Calculated properties

crystal & space group & system & method & remark & result & experiment \\
\hline
In$_{2}$GaF$_{5}$ (indium gallium fluoride) & C2/c, monoclinic & point defect $\mathrm{Mg_{Ga}}$, defect formation energy minimized over growth conditions & r²SCAN+rVV10 with HSE06 band edges & further charges may be stable & E$_{f}$(q = -1, E$_{F}$ = E$_{VBM}$) 1.85 eV & - \\
PrNiIn & P-62m & - & r2SCAN meta-GGA & - & interband contribution to ε$_{2}$ at 0.5 eV 57; interband contribution to ε$_{2}$ at 0.75 eV 37; interband contribution to ε$_{2}$ at 1 eV 29; interband contribution to ε$_{2}$ at 1.25 eV 25; interband contribution to ε$_{2}$ at 1.5 eV 22; interband contribution to ε$_{2}$ at 2 eV 25 & - \\
Sr$_{2}$Pd$_{3}$ZnGe$_{4}$ (strontium palladium zinc germanide) & P-4m2, tetragonal & - & r2SCAN meta-GGA & - & Zn quadrupolar coupling magnitude 1.63 MHz; highest Zn NQR frequency 0.488 MHz & - \\
Ti$_{5}$Si$_{3}$C & P6$_{3}$/mcm, hexagonal & (10-11) facet, top layer half a layer of Ti$_{2}$C, then TiSi & r2SCAN meta-GGA & - & γ$_{surf}$ 2.3 J m⁻² & - \\
Sr-Ni-Pd-Bi compound SrNiPdBi$_{2}$ & P2$_{1}$/m, monoclinic & - & r2SCAN meta-GGA & - & Fermi-level density of states g(E$_{F}$) in the presence of SOC 0.52 per eV per atom & - \\
BiLaCaSrO$_{6}$ & Pc, monoclinic & - & r2SCAN meta-GGA & - & mean atomic volume 15 Å³ per atom & - \\
AgPdF$_{4}$ (silver palladium fluoride) & C2/m, monoclinic & temperature: 300 K & r2SCAN meta-GGA & - & frequency ω at which the normalized cumulative κ$_{L}$ of 100 nm grains reaches 50% 54 1/cm; frequency ω at which the normalized cumulative κ$_{L}$ of 100 nm grains reaches 90% 215 1/cm & - \\
B2 CoFe & Pm-3m & -1.2% biaxial strain in the (110) plane & rev-vdW-DF2 & - & magnetic moment per atom 2.2 Bohr magnetons per atom & unstrained CoFe (ordered CsCl type, Pm-3m): saturation moment per atom = 2.5 μB (298 K, atomically ordered, approximate value) \\
La$_{3}$Ag$_{2}$N (lanthanum silver nitride) & Cmmm, orthorhombic & - & r2SCAN meta-GGA & - & elastic shear modulus 27.2 GPa; elastic modulus 72.1 GPa; Poisson's ratio 0.32; ρ$_{calc}$ 7.33 g/cc; modulus of hydrostatic compression 67.8 GPa; universal anisotropy 0.40 & - \\
V-Ru compound V$_{5}$Ru & Cmmm, orthorhombic & +0.75% (100) biaxial strain & GGA-PBEsol & without LO-TO splitting & highest-frequency Γ mode without LO–TO splitting 302 1/cm & - \\
tetragonal WO3 & P4/ncc & -1% biaxial strain in the (001) plane & HSE06 hybrid DFT & - & highest phonon frequency at q = 0 for the cell used in the calculation 1110 1/cm; E$_{strain}$ 1.056 meV atom⁻¹; mean in-plane normal stress in the tension-positive convention -1.349 GPa & - \\
Sn$_{2}$V$_{2}$S$_{7}$Se & P3m1, trigonal & - & r2SCAN meta-GGA & - & calculated VBM–CBM gap 0.0 eV & - \\
In(SeO$_{3}$)F & P2$_{1}$/m & - & r²SCAN shifted to the HSE06 gap & - & principal refractive index at 589 nm (axis close to the bc-plane normal) 1.67; refractive index along the b axis at 589 nm 1.81; n (λ = 589 nm, E at 6° to c) 1.88 & - \\
Ge & - & - & GGA-PBEsol & - & ν$_{H}$ 0.219; H$_{V}$ (empirical estimate) 7.127 GPa; aggregate compressional wave velocity V$_{P}$ 5.003 km s⁻¹; polycrystalline transverse sound velocity 2.999 km s⁻¹; θ$_{D}$^el 347.5 K & Poisson's ratio = 0.278 (cubic), Vickers hardness = 780 kgf/mm² (diamond), longitudinal speed of sound = 5.5 km/s (single crystal), transverse speed of sound = 3.1 km/s (293 K), Debye temperature = 374 K \\
Cr-Ni-Pt compound Cr$_{2}$NiPt$_{9}$ & P4/mmm, tetragonal & - & r2SCAN meta-GGA & - & max. atomic-sphere spin moment m$_{s}$ 3.19 Bohr magnetons & - \\
Mo$_{4}$TaCN$_{4}$ & P3m1, trigonal & - & r2SCAN meta-GGA & - & ab-plane electron-phonon resistivity at 300 K 35.11 micro-ohm cm; phonon resistivity ρ$_{ph}$ parallel to c at T = 300 K 46.36 micro-ohm cm; total EPC strength λ 0.954; electron MFP at 300 K 3.806 nm & - \\
Y$_{3}$Rh$_{9}$Sn$_{3}$Si$_{2}$ (yttrium rhodium tin silicide) & P-62m, hexagonal & - & HSE06 + SOC & - & intrinsic Seebeck coefficient at 300 K -5 μV/K; intrinsic Seebeck coefficient at 600 K -10 μV/K; intrinsic Seebeck coefficient at 900 K -12 μV/K & - \\
ScHfNb$_{2}$C$_{4}$ (scandium hafnium niobium carbide) & P2/m, monoclinic & - & r2SCAN meta-GGA & - & ρ$_{calc}$ 8.06 g/cc; decomposition energy ΔE$_{d}$ (compound minus competing phases) -10 meV atom⁻¹; E$_{coh}$ 7.55 eV per atom; total DOS at the Fermi energy 0.22 per eV per atom & - \\
MgTiCo4 & F-43m & - & r²SCAN + SOC & - & orbital magnetic moment of titanium with spins along the a axis -0.024 Bohr magnetons; orbital magnetic moment of cobalt with spins along the a axis 0.074 Bohr magnetons & - \\
CuNb$_{2}$S$_{4}$ (copper niobium sulfide) & P3m1, trigonal & - & r²SCAN+rVV10 & - & plasma frequency 2.40 eV; rms Fermi velocity ⟨v_F²⟩^(1/2) 3.31 ×10⁵ m/s; product of resistivity and mean free path 29.5 ×10⁻¹⁶ Ω m²; minimum plasma energy ħω_p 0.43 eV; highest plasma frequency ω$_{p}$ in any direction 2.93 eV; figure of merit ρλ along the optimal transport axis 19.9 ×10⁻¹⁶ Ω m² & - \\
cubic PtIn$_{2}$(110)/cubic CdSe(110) stack & - & - & r²SCAN+rVV10 & this method failed a lab check: work of separation & W$_{sep}$ 0.99 J m⁻² & - \\
RhCa$_{2}$SbO$_{6}$ & P2$_{1}$/c, monoclinic & - & r2SCAN meta-GGA & - & √⟨u²⟩ per Cartesian component for Ca at 0 K 0.047 angstrom; √⟨u²⟩ per Cartesian component for Rh at 0 K 0.029 angstrom; √⟨u²⟩ per Cartesian component for Sb at 0 K 0.028 angstrom; √⟨u²⟩ per Cartesian component for O at 0 K 0.056 angstrom & - \\
In$_{2}$Ag$_{2}$TeSe$_{3}$ & C2, monoclinic & - & MACE-MPA-0 (machine-learned potential) & - & ΔE$_{f}$ -0.4 eV per atom & - \\
MnFe$_{2}$F$_{8}$ (manganese iron fluoride) & I-42m, tetragonal & - & r²SCAN+U and HSE06 & - & ε(0) 17 & - \\